Calculated properties

1. C14H10Li2O6 (space group P2_1/c, no. 14): r2SCAN+rVV10 computed band-gap energy 1.23 eV
2. Mg30MnFeO32 (space group Pmmm, no. 47): r2SCAN+U magnetic polarization J 0.019 T
3. YRhSb (space group Pnma, no. 62): r²SCAN DOS at the Fermi level (SOC included) 0.45 per eV per atom
4. LaSc5In6 (space group Immm, no. 71): r²SCAN CIE L* 80, color coordinate a* -1, CIE 1976 b* coordinate 0.00, C*ab 1